DFT results

When Ni2Sr3O5 (space group No. 71) is calculated with r²SCAN+U, the unit cell volume (Z = 2) is 271.2 Å³ and the volume per atom is 13.56 Å³.
We ran r²SCAN on Al6AgCuNi4 (space group No. 12) and found that its unit cell volume (Z = 2) is 303.1 Å³.
When WSiGe (space group No. 153) is calculated with r²SCAN, the unit cell volume is 127.6 Å³ and the number of atoms in the cell is 9.
We ran HSE06 on AgLaF4 (space group No. 123) and found that its unit cell volume (Z = 1) is 97.62 Å³.
We ran vdW-DF2 on TiWMo2Se4Te4 (space group Cm) and found that its unit cell volume is 645.3 Å³ and its number of formula units Z is 2.
We ran r²SCAN on V6Ca10O25 (space group No. 174) and found that its unit cell volume is 587.5 Å³ and its number of formula units Z is 1.
We ran r²SCAN+SOC on AlHf2C (space group No. 12) and found that its unit cell volume (8 atoms) is 131.8 Å³ and its volume per atom is 16.48 Å³.
When TiCrLi4O6 (space group No. 5) is calculated with r²SCAN, the unit cell volume (24 atoms) is 205.4 Å³.
We ran PBEsol on MoPtTi (space group Cmmm) and found that its unit cell volume is 182.4 Å³ and its number of atoms in the cell is 12.
We ran r²SCAN on VBaSe3 (space group No. 221) and found that its unit cell volume is 125.7 Å³ and its number of atoms in the cell is 5.
We ran r²SCAN+rVV10 on BeMgSe2 (space group No. 122) and found that its unit cell volume (Z = 4) is 338.2 Å³.
When Ni4MnCr (space group No. 38) is calculated with MEAM (force field), the unit cell volume is 136.3 Å³ and the number of formula units Z is 2.
When Co2Ru2NbZr (space group No. 44) is calculated with PBEsol, the unit cell volume is 170.0 Å³, the number of atoms in the cell is 12 and the volume per atom is 14.17 Å³.
When epsilon-FeSi (space group No. 198) is calculated with r²SCAN, the unit cell volume (8 atoms) is 85.36 Å³.
We ran PBEsol on CuAuPtFe (space group No. 119) and found that its unit cell volume is 110.7 Å³ and its number of atoms in the cell is 8.
We ran r²SCAN on AlGaPt6 (space group No. 123) and found that its unit cell volume is 118.8 Å³ and its number of formula units Z is 1.
When ordered Sn0.5Ge0.5O (space group No. 99) is calculated with r²SCAN+rVV10, the unit cell volume is 61.21 Å³ and the number of atoms in the cell is 4.
We ran r²SCANh on TiAl6NiO12 (space group No. 148) and found that its unit cell volume (hexagonal axes) is 1060 Å³ and its number of atoms in the cell is 120.
We ran r²SCAN on Au5Pd (space group No. 12) and found that its unit cell volume (12 atoms) is 205.4 Å³.
When Y2CS (space group No. 166) is calculated with r²SCAN-L, the unit cell volume (hexagonal axes) is 226.1 Å³ and the number of atoms in the cell is 12.
When Mg2AgF6 (space group No. 136) is calculated with r²SCAN, the unit cell volume (18 atoms) is 216.7 Å³.
We ran LDA on MoSb (space group No. 187) and found that its unit cell volume (Z = 1) is 37.81 Å³.
We ran r²SCAN on Fe4Rh3Pt (space group I4/mmm) and found that its unit cell volume is 215.5 Å³ and its number of atoms in the cell is 16.
We ran r²SCAN on Ba9Sr2Si4O19 (space group I4mm) and found that its unit cell volume is 1270 Å³ and its number of atoms in the cell is 68.
We ran r²SCAN on Al6Sr4O11Te (space group No. 8) and found that its unit cell volume (Z = 2) is 810.9 Å³.
When RbKPdCl4 (space group Pmmm) is calculated with AM05, the unit cell volume is 219.9 Å³ and the number of formula units Z is 1.
We ran r²SCAN+rVV10 on SnHfFeLiO6 (space group No. 146) (remark: not the ground state) and found that its unit cell volume (hexagonal axes) is 333.9 Å³ and its number of formula units Z is 3.
We ran PET-MAD-S 1.6 (machine-learned potential) on Mo3Hf3C2N4 (space group No. 156) and found that its unit cell volume is 134.9 Å³ and its number of formula units Z is 1.
When rhombohedral Bi is calculated with optB88-vdW, the unit cell volume (hexagonal axes, 6 atoms) is 219.0 Å³ and the volume per atom is 36.50 Å³.
When Pt4SeS3O16 (space group No. 44) is calculated with r²SCAN+D3(BJ), the unit cell volume (Z = 2) is 554.1 Å³ and the volume per atom is 11.54 Å³.
We ran r²SCAN on Cr2Ag2O7 (space group No. 2) and found that its unit cell volume (22 atoms) is 291.9 Å³.
We ran PBE on GdLaO2Te (space group No. 156) and found that its unit cell volume is 106.7 Å³, its number of atoms in the cell is 5 and its volume per atom is 21.35 Å³.